Computed values

BiGaSO6 (P312) was studied in HSE06 hybrid DFT, where its volume of the unit cell (Z = 1) equals 100.7 Å³ and its volume per atom equals 11.19 Å³. PdBi2 (#139) was studied in PBE+D3(BJ), where its volume of the unit cell (6 atoms) equals 144.0 Å³. V2MoSe6 (P-6m2) was studied in r2SCAN+rVV10, where its volume of the unit cell equals 191.3 Å³, its number of atoms in the cell equals 9 and its volume per atom equals 21.25 Å³. TiZnCuKSe3S (#40) was studied in r2SCAN meta-GGA, where its volume of the unit cell equals 830.7 Å³, its number of formula units Z equals 4 and its volume per atom equals 25.96 Å³. CuRuY (#62) was studied in r2SCAN meta-GGA, where its volume of the unit cell equals 215.0 Å³, its number of atoms in the cell equals 12 and its volume per atom equals 17.92 Å³. Within DFT (PBEsol), CuIr (P-3m1) is found to have a volume of the unit cell (8 atoms) of 104.4 Å³ and a volume per atom of 13.05 Å³. Within DFT-LDA, MnV (#221) is found to have a volume of the unit cell of 22.20 Å³ and a number of atoms in the cell of 2. Tl5K6Rb4Cl15 (#12) was studied in r2SCAN meta-GGA, where its volume of the unit cell equals 1700 Å³ and its number of atoms in the cell equals 60. Within r2SCAN meta-GGA, CdRbSbBr6 (#149) is found to have a volume of the unit cell of 344.7 Å³, a number of atoms in the cell of 9 and a volume per atom of 38.30 Å³. Hg2SnCs2Te4 (#12) was studied in r2SCAN meta-GGA, where its volume of the unit cell (18 atoms) equals 698.3 Å³. Within SevenNet-0 (machine-learned potential), TiGe (#194) is found to have a volume of the unit cell of 89.15 Å³, a number of atoms in the cell of 4 and a volume per atom of 22.29 Å³. Cu15Ge4 (#220) was studied in r2SCAN meta-GGA, where its volume of the unit cell equals 934.8 Å³, its number of atoms in the cell equals 76 and its volume per atom equals 12.30 Å³. Within r2SCAN+D3(BJ), C14H12F12I2N2 (#2) is found to have a volume of the unit cell (42 atoms) of 493.8 Å³. Within PET-OMat-S (machine-learned potential), Sn3Si (P-4m2) is found to have a volume of the unit cell of 128.8 Å³ and a number of formula units Z of 1. Within PET-OMat-S (machine-learned potential), AgTlTe2 (I-42d) is found to have a volume of the unit cell of 582.5 Å³ and a number of atoms in the cell of 16. Within r2SCAN meta-GGA, FePO4 (#5) is found to have a volume of the unit cell (36 atoms) of 665.3 Å³. Within DFT (PBEsol), Sn2SrPbO6 (#187) is found to have a volume of the unit cell of 150.2 Å³ and a number of atoms in the cell of 10. Cd2SeTe (R3m) was studied in MS2, where its volume of the unit cell (hexagonal axes, 12 atoms) equals 375.3 Å³ and its volume per atom equals 31.28 Å³. AuCuB2Se4 (#82) was studied in r2SCAN meta-GGA, where its volume of the unit cell equals 287.7 Å³ and its number of atoms in the cell equals 16. Within DFT (PBEsol), Pb4FeS2Te3 (#107) is found to have a volume of the unit cell of 562.0 Å³, a number of atoms in the cell of 20 and a volume per atom of 28.10 Å³. Within DFT (PBEsol), AlZnZr2 (#123) is found to have a volume of the unit cell of 72.95 Å³ and a number of formula units Z of 1. Sr2FeO3Br (P4/nmm) was studied in r2SCAN+D3(BJ), where its volume of the unit cell equals 234.7 Å³ and its number of atoms in the cell equals 14. Within PET-OMat-S (machine-learned potential), ZnCuNaTe2 (#115) is found to have a volume of the unit cell (Z = 1) of 131.6 Å³. VNO (#14) was studied in PET-MAD-S 1.6 (machine-learned potential), where its volume of the unit cell (Z = 4) equals 108.2 Å³.